With r2SCAN+U shifted to the HSE06 gap, we obtain for V$_4$SrO$_{10}$ (space group P$\bar{1}$) a principal refractive index at 589 nm (axis inclined 6° to c) of 2.26, a real part of the refractive index at 589 nm with the electric field 6° off the b axis of 2.27 and a refractive index at 589 nm normal to the bc plane of 2.72. With r2SCAN+rVV10 shifted to the HSE06 gap, we obtain for ordered Cs$_{0.5}$Rb$_{0.5}$InCl$_4$ (space group I$\bar{4}$) a n$_o$(589 nm) of 1.68 and a n (E ∥ c, λ = 589 nm) of 1.67. With r2SCAN shifted to the HSE06 gap + spin-orbit coupling, we obtain for Pb$_5$SrBr$_{12}$ (space group C2/m) a refractive index at 589 nm normal to the ab plane of 2.21, a n$_b$(589 nm) of 2.34 and a real part of the refractive index for E ∥ a at 589 nm of 2.34. With r2SCAN+U shifted to the HSE06 gap, we obtain for BaCr$_2$Se$_4$O$_{12}$ (space group P$\bar{1}$) an index of refraction at 589 nm for light polarized almost perpendicular to the ac-plane of 1.86, a principal refractive index at 589 nm (axis inclined 13° to c) of 1.95 and a refractive index n at 9° from [100] (λ = 589 nm) of 1.99. With r2SCAN+rVV10 shifted to the HSE06 gap, we obtain for TmO$_2$H$_2$Cl (space group P2$_1$/m) a n(589 nm) nearly ⊥ bc of 1.78, a n$_b$(589 nm) of 1.84 and a principal refractive index at 589 nm (axis inclined 6° to c) of 1.85. Calculations on NbNpBaO$_6$ (space group P$\bar{3}$1c) with r2SCAN shifted to the HSE06 gap yield a n$_o$(589 nm) of 2.13 and a n (E ∥ c, λ = 589 nm) of 1.87.